Compound; Space group; Case; Functional; Remark; Result
T2-MgAl2C2; -; (0001) face; band alignment in G0W0 (on r2SCAN's bands); -; "surface ionisation energy by G0W0 at the most stable face 4.61 eV; surface electron affinity by G0W0 at the most stable face 1.82 eV"
orthorhombic HgGaS2Cl; Pnnm; (010) face; band alignment in G0W0 (on r2SCAN's bands); -; "surface ionisation energy by G0W0 at the most stable face 8.00 eV; surface electron affinity by G0W0 5.52 eV"
SrPbGeO4; P212121; (011) surface; band alignment in G0W0 (on r2SCAN's bands); about 0.7 eV more on a face of like energy; "surface ionisation energy by G0W0 at the most stable face 7.17 eV; surface electron affinity by G0W0 1.68 eV"